Simulation summary

| Crystal | Symmetry | Functional | Remark | Result |
|---|---|---|---|---|
| RbLi3Ga4H4 | Pm | r²SCAN | - | volume of the conventional unit cell 219.6 Å³; number of formula units Z 1 |
| strontium calcium phosphide (SrCa2P2) | #164 | PET-OMat-S+D3(BJ) (machine-learned potential) | - | volume of the conventional unit cell (Z = 1) 137.9 Å³ |
| C40 chromium disilicide | #180 | HSE | - | volume of the conventional unit cell 102.7 Å³; number of formula units Z 3; volume per atom 11.42 Å³ |
| ZrVSn | I4/mmm | GGA-PBEsol | - | volume of the conventional unit cell 228.7 Å³; number of atoms in the cell 12 |
| intermetallic Ag2Cu3Al3 | #12 | vdW-DF-cx | - | volume of the conventional unit cell (16 atoms) 227.8 Å³ |
| intermetallic Fe3CoPt8 | #10 | EAM (force field) | not the ground state | volume of the conventional unit cell (12 atoms) 162.9 Å³ |
| intermetallic MgPtPdSn | #216 | r²SCAN+SOC | - | volume of the conventional unit cell 267.4 Å³; number of atoms in the cell 16 |
| tantalum nitride (Ta8N13) | #38 | r²SCAN | - | volume of the conventional unit cell (42 atoms) 540.5 Å³; volume per atom 12.87 Å³ |
| intermetallic Sr2AgAl | #123 | SG4 | - | volume of the conventional unit cell (4 atoms) 116.7 Å³ |
| In3GaN4 | P-43m | PET-MAD-S 1.6 (machine-learned potential) | - | volume of the conventional unit cell (8 atoms) 115.5 Å³; volume per atom 14.44 Å³ |
| wurtzite gallium mononitride | #186 | PET-MAD-S 1.6 (machine-learned potential) | - | volume of the conventional unit cell (4 atoms) 45.49 Å³ |
| intermetallic HfNbCr4 | #216 | r²SCAN | - | volume of the conventional unit cell 340.1 Å³; number of atoms in the cell 24; volume per atom 14.17 Å³ |
| barium copper silver antimonide (Ba2Cu3AgSb4) | #115 | r²SCAN+rVV10 | - | volume of the conventional unit cell (10 atoms) 240.7 Å³ |
| Sn3PO4F3 | #146 | SevenNet-0 (machine-learned potential) | - | volume of the conventional unit cell (hexagonal axes, Z = 3) 623.6 Å³ |
| intermetallic NbVGa2 | #123 | r²SCAN | - | volume of the conventional unit cell 60.88 Å³; number of formula units Z 1 |
| iron aluminum silicide (Fe2AlSi) | #123 | r²SCAN | - | volume of the conventional unit cell (Z = 1) 43.04 Å³ |
| barium strontium ruthenium oxide (BaSrRu2O6) | #44 | PET-OMat-S (machine-learned potential) | - | volume of the conventional unit cell 258.1 Å³; number of formula units Z 2; volume per atom 12.90 Å³ |
| calcium disilicide | #213 | revTPSS | - | volume of the conventional unit cell (Z = 4) 256.1 Å³ |
| SiSn | #186 | AM05 | - | volume of the conventional unit cell 108.0 Å³; number of formula units Z 2 |
| HfZrTiO6 | P3m1 | GGA-PBEsol | - | volume of the conventional unit cell (Z = 1) 91.63 Å³; volume per atom 10.18 Å³ |
| YBaCuFeO5 | #99 | PET-OMat-S (machine-learned potential) | - | volume of the conventional unit cell (Z = 1) 121.4 Å³; volume per atom 13.49 Å³ |
| B1 magnesium monoxide | - | r²SCAN | - | volume of the conventional unit cell 73.84 Å³; number of atoms in the cell 8 |
| SnSi2 | P3m1 | LAK | - | volume of the conventional unit cell (6 atoms) 153.2 Å³ |
| intermetallic La2FeIn | #123 | GGA-PBEsol | - | volume of the conventional unit cell (Z = 1) 99.41 Å³ |